First-principles data

Q: What does r2SCAN+rVV10 give for TlSbO3 (Fd-3m, cubic)?
A: The unit cell volume (Z = 16) is 1182 Å³.

Q: What does r2SCAN give for Pd2InAl (Fm-3m)?
A: The unit cell volume is 254.2 Å³, the number of formula units Z is 4 and the volume per atom is 15.89 Å³.

Task: estimate the r2SCAN result for Ti4AsN2 (Cmcm, orthorhombic).
Answer: unit cell volume 344.1 Å³, number of formula units Z 4 and volume per atom 12.29 Å³

Task: estimate the r2SCAN result for Ti5MoFe4 (P4/mmm).
Answer: unit cell volume (Z = 1) 133.2 Å³

Q: What does MACE-MPA-0 (machine-learned potential) give for BaCaSn2O6 (P4mm)?
A: The unit cell volume is 142.1 Å³ and the number of formula units Z is 1.

Task: estimate the r2SCAN+rVV10 result for SrAu2Se2 (I41/amd, tetragonal).
Answer: unit cell volume 522.2 Å³ and number of atoms in the cell 20

Q: What does r2SCAN give for villiaumite (sodium fluoride)?
A: The unit cell volume (8 atoms) is 95.64 Å³.

Task: estimate the HSE06 result for Pb4Sn3S6Se (Cm, monoclinic).
Answer: unit cell volume (Z = 2) 739.1 Å³

Q: What does SevenNet-0 (machine-learned potential) give for LiSn2Cl5 (P1)?
A: The unit cell volume (8 atoms) is 240.4 Å³.

Q: What does GAM give for BSc3N4 (Imm2)?
A: The unit cell volume is 203.5 Å³ and the number of formula units Z is 2.

Task: estimate the r2SCAN result for KNaAg2Cl4 (Cmmm, orthorhombic).
Answer: unit cell volume 372.6 Å³, number of formula units Z 2 and volume per atom 23.29 Å³

Task: estimate the r2SCAN result for MgZn2(AsO4)2 (P21/c, monoclinic).
Answer: unit cell volume 342.7 Å³ and number of formula units Z 2

Task: estimate the r2SCAN result for Ga5P3As2 (R3m).
Answer: unit cell volume (hexagonal axes) 636.5 Å³ and number of formula units Z 3

Task: estimate the LAK result for SrPd2As2 (I4/mmm, tetragonal).
Answer: unit cell volume 208.4 Å³, number of formula units Z 2 and volume per atom 20.84 Å³

Task: estimate the PET-OMat-S (machine-learned potential) result for Au3In (Fmmm, orthorhombic).
Answer: unit cell volume (Z = 4) 302.6 Å³

Q: What does r2SCAN give for Co2Rh3Be4 (I4/mmm, tetragonal)?
A: The unit cell volume (Z = 2) is 185.8 Å³.

Q: What does PBEsol give for W2ZnSe4 (Fd-3m)?
A: The unit cell volume is 1142 Å³ and the number of formula units Z is 8.

Q: What does PBE give for La2Co2Cd (P4/mbm)?
A: The unit cell volume is 225.7 Å³, the number of atoms in the cell is 10 and the volume per atom is 22.57 Å³.

Task: estimate the HSE06+D3 result for Sn2CdHgSe4 (Pm, monoclinic) (remark: doubtful: two programs disagree under rev-vdW-DF2).
Answer: unit cell volume 246.5 Å³ and number of formula units Z 1

Q: What does r2SCAN give for BaLaPd2P2 (C2/m, monoclinic)?
A: The unit cell volume (12 atoms) is 273.1 Å³.

Task: estimate the r2SCAN result for Pd7Cu (Fmmm).
Answer: unit cell volume 465.7 Å³, number of formula units Z 4 and volume per atom 14.55 Å³

Task: estimate the PBEsol result for ScNbO4 (I41/a).
Answer: unit cell volume (24 atoms) 258.1 Å³ and volume per atom 10.75 Å³

Q: What does PBE give for CaNi2As2 (I4/mmm, tetragonal)?
A: The unit cell volume is 168.7 Å³ and the number of formula units Z is 2.

Task: estimate the SevenNet-0 (machine-learned potential) result for CsAuCaTe2 (Cmme, orthorhombic).
Answer: unit cell volume 844.0 Å³ and number of atoms in the cell 20